Compound  Symmetry  System  Theory  Remark  Result  expt.
orthorhombic PtNiHf$_{2}$  Amm2  -  r²SCAN  -  EFG V$_{zz}$ (Ni) 4.54 ×10²¹ V/m²; EFG asymmetry parameter η at the Ni site 0.78; magnitude of e²qQ/h at the Ni site 17.8 MHz; highest ν$_{NQR}$(Ni) 9.75 MHz  -
monoclinic In$_{3}$Lu$_{2}$P$_{5}$  Pm  -  r²SCAN+rVV10  -  maximum on-site magnetic moment 0.38 Bohr magnetons; spontaneous magnetization 0.00 T; magnitude of the spin polarisation of the Fermi-level density of states 0.00 %  -
tetragonal Si$_{3}$Ge(112) [diamond structure (110)]/orthorhombic Sr$_{2}$Ta$_{2}$O$_{7}$(010) stack  -  -  r²SCAN+rVV10  -  work of separation 1.03 J/m²; shortest film–substrate distance 1.76 Å; potential step due to the interface dipole 1.67 eV  -
triclinic PuSrRb$_{2}$Br$_{8}$  P-1  -  r²SCAN+U  -  VBM-referenced center of mass of the occupied Br 4p partial DOS -1.19 eV  -
FeAu3O6  C2/m  -  r²SCAN+U  without LO-TO splitting  top zone-centre optical mode 728 cm-1  -
rhombohedral Ta$_{3}$VC$_{3}$Si  R3m  -  MACE-MPA-0 (machine-learned potential)  -  bulk modulus 209 GPa  -
tetragonal ordered AgI$_{0.75}$Br$_{0.25}$  I-42m  -  r²SCAN+rVV10  -  high-frequency edge of the phonon DOS 137 cm-1; ω$_{LO}$,max at Γ 137 cm-1; phonon band center 79 cm-1; Debye temperature from the mean phonon frequency 151 K; width of the largest phonon bandgap 13 cm-1; zero-point vibrational energy 14.6 meV/atom  -
orthorhombic Bi$_{3}$AuCu$_{2}$Sr$_{6}$  Immm  -  r²SCAN  -  lowest optical phonon frequency at Γ (imaginary shown as negative) 33.62 cm-1  -
orthorhombic Ir$_{4}$CrV$_{3}$  Cmmm  -  r²SCAN  -  spontaneous magnetization 0.023 T; degree of spin polarisation at the Fermi energy 12 %  -
tetragonal ZnAu$_{2}$O$_{4}$  I4$_{1}$/a  -  GGA-PBEsol  -  hole effective mass m$_{h}$* harmonically averaged over directions 0.714 mₑ  -
Li2MoS4  Fd-3m  -  GGA-PBEsol  -  V/N 19.5 A^3/atom  -
orthorhombic Cu$_{5}$Ge  Cmmm  -  r²SCAN  -  density of states at the Fermi level 0.29 per eV per atom  -
orthorhombic YBO$_{2}$Se  Cmc2$_{1}$  Y-site vacancy (VY)  r²SCAN with HSE06 band edges  -  N$_{unpaired}$ (q = +1) 0.00; N$_{unpaired}$ (q = -2) 1; N$_{unpaired}$ (q = -3) 0.00  -
monoclinic Al$_{4}$In$_{2}$PSb$_{5}$  Cm  -3.6% biaxial strain parallel to (001)  HSE  doubtful: two programs disagree under PBEsol  energy difference ΔE with respect to the unstrained lattice 30.61 meV/atom  -
ScCo2Zr  Fm-3m  -  HSE03  -  DOS near E$_{F}$ (about ±0.2 eV) 0.410 states/eV per atom; spin polarization P close to the Fermi level 30.06 %; highest spin moment of any atom 1.571 Bohr magnetons  -
triclinic C$_{4}$H$_{12}$CaO$_{10}$  P-1  substitutional N impurity at the O site (NO), Wyckoff position 2i (0.18, 0.52, 0.41), chemical potentials set by the decomposition products  r²SCAN+rVV10 with HSE06 band edges  further charges may be stable  formation energy with the Fermi level at midgap 2.64 eV  -
rhombohedral SnGa$_{2}$ZnO$_{6}$  R3  +3% [11-20] uniaxial strain  GGA-PBEsol  -  V/N 10.6 A^3/atom  -
BaGe6N8  Imm2  -  diffusion Monte Carlo on cohesion (with LDA's fixed nodes)  -  DMC cohesive energy 4.66 eV atom⁻¹  -
trigonal ZnLaSb  P3m1  -  r²SCAN+rVV10  -  EFG V$_{zz}$ (La) 5.17 ×10²¹ V/m²; EFG asymmetry parameter η at the La site 0.00; magnitude of e²qQ/h at the La site 25.8 MHz; highest ν$_{NQR}$(La) 5.52 MHz; EFG V$_{zz}$ (Zn) -1.54 ×10²¹ V/m²; EFG asymmetry parameter η at the Zn site 0.00  -
monoclinic W$_{2}$SrO$_{6}$  C2/m  -1.5% biaxial strain parallel to (001)  HSE  -  lowest optical phonon frequency at Γ (imaginary shown as negative) 111.9 cm-1  -
hexagonal RbGe$_{3}$NbO$_{9}$  P-6c2  -  r²SCAN  -  m$_{e}$* (∥ ab) 4.8 mₑ; effective mass of electrons along the crystallographic c axis 0.65 mₑ  -
orthorhombic La$_{2}$S$_{3}$  Pnma  -  HSEsol  -  calculated E$_{g}$ 1.57 eV  La2S3 (phase not stated): band gap = 2.91 eV
hexagonal CdCsP  P6$_{3}$/mmc  -  HSE  -  V/N 33.0 A^3/atom  -
V2Se9  C2/c  -  r²SCAN+rVV10 and PBEsol+U  -  strongest IR peak position 87 cm-1; intensity of the strongest infrared line 145 km/mol; total infrared absorption intensity 588 km/mol; maximum polar-mode LO frequency ω$_{LO}$ 345 cm-1  -